Computed values

Ru2PdNiSi4 (Pm)
functional: DFT-HSE06
unit cell volume: 106.1 Å³
number of atoms in the cell: 8

cubic Fe3PdN (Pm-3m, #221)
functional: CHGNet 0.3.0 (machine-learned potential)
unit-cell volume: 57.08 Å³
number of atoms in the cell: 5

Li2TiTeO6 (Pnn2)
functional: r2SCAN+rVV10
unit cell volume (20 atoms): 206.6 Å³
volume per atom: 10.33 Å³

ZnGa2O4 spinel
functional: r2SCAN+D3
unit cell volume (56 atoms): 572.9 Å³

rhombohedral LaBrClF (R3m, #160)
functional: r2SCAN+rVV10
volume of the conventional unit cell (hexagonal axes, Z = 3): 304.0 Å³
volume per atom: 25.33 Å³

CaC2-II (C2/c, #15)
functional: DFT-PBEsol
unit-cell volume: 186.5 Å³
number of formula units Z: 4

monoclinic SrAuO2 (C2/m, #12)
functional: MACE-MPA-0+D3(BJ) (machine-learned potential)
conventional cell volume: 252.6 Å³
number of formula units Z: 4

TiRuAuSn (I-4m2)
functional: DFT (LDA)
cell volume (Z = 2): 127.0 Å³
volume per atom: 15.88 Å³

Ga6AlN3As4 (Imm2)
functional: N12
volume of the unit cell (28 atoms): 474.7 Å³

triclinic (SO2)(SCl3)(SO3Cl) (P1, #1)
functional: rev-vdW-DF2
cell volume V: 250.4 Å³
number of formula units Z: 1

Sc2Ni2In (Cmmm)
functional: DFT-r2SCAN
unit-cell volume (10 atoms): 173.6 Å³

monoclinic BeZn3TeS3 (Cm, #8)
functional: DFT-r2SCAN
cell volume V: 322.2 Å³
number of atoms in the cell: 16

tetragonal ZrPd2Cu (I4/mmm, #139)
functional: DFT-r2SCAN
unit cell volume (8 atoms): 123.9 Å³
volume per atom: 15.49 Å³

rhombohedral ordered Sc2Se0.5Te2.5 (R-3m, #166)
functional: r2SCAN+rVV10
unit cell volume (hexagonal axes, 30 atoms): 861.1 Å³
volume per atom: 28.70 Å³

hexagonal KNaS2 (P6_3/mmc, #194)
functional: r2SCAN+rVV10
conventional cell volume: 208.9 Å³
number of formula units Z: 2
volume per atom: 26.11 Å³

orthorhombic Ba2InAs2F (P2_12_12_1, #19)
functional: r2SCAN+rVV10
volume of the unit cell: 662.6 Å³
number of atoms in the cell: 24

monoclinic Ba4ZrV3O12 (C2, #5)
functional: r2SCAN+U
unit-cell volume (40 atoms): 551.2 Å³
volume per atom: 13.78 Å³

HgAu2SiTeS3 (Cm)
functional: r2SCAN+rVV10
volume of the conventional unit cell: 382.6 Å³
number of atoms in the cell: 16

cubic FrKScAgCl6 (F-43m, #216)
functional: PET-MAD-S 1.6 (machine-learned potential)
volume of the conventional unit cell (Z = 4): 1127 Å³
volume per atom: 28.18 Å³

Co4CuAg (P4/mmm)
functional: mBEEF
volume of the conventional unit cell (Z = 1): 73.49 Å³

monoclinic Ba2Mg2NiF10 (C2/m, #12)
functional: PBE+U
unit cell volume (Z = 4): 825.0 Å³

L12 TiPt3 (Pm-3m, #221)
functional: DFT-PBEsol
volume of the unit cell (Z = 1): 59.10 Å³
volume per atom: 14.78 Å³

rhombohedral ordered Mg0.2Cd0.8S (R3m, #160)
functional: mBEEF
volume of the unit cell (hexagonal axes): 753.9 Å³
number of atoms in the cell: 30

hexagonal antiperovskite Ba3SbN (P63/mmc)
functional: DFT-r2SCAN
conventional cell volume: 333.4 Å³
number of formula units Z: 2